compound, space group, functional, result
NaLiRaSnSe4, I-4, HSE06, conventional cell volume (Z = 2) 470.3 Å³
ScInF6, R-3, r²SCAN, "unit cell volume (hexagonal axes, Z = 3) 366.7 Å³"
21R-silicon carbide, No. 160, PET-OMAD-S (machine-learned potential), cell volume (hexagonal axes) 434.7 Å³; number of atoms in the cell 42
hexagonal Ta3S4, No. 194, r2SCAN+rVV10, unit cell volume 237.7 Å³; number of atoms in the cell 14
rhombohedral GaSc3O6, No. 146, PBE, "unit-cell volume (hexagonal axes, Z = 3) 344.8 Å³; volume per atom 11.49 Å³"
tetragonal FeMn, No. 123, PET-OMat-S (machine-learned potential), unit cell volume 22.29 Å³; number of atoms in the cell 2
LiSrLaHf3O9, P3m1, PBE, conventional cell volume 213.5 Å³; number of formula units Z 1
LaZn3Si2, P6/mmm, PBEsol, unit-cell volume 105.9 Å³; number of atoms in the cell 6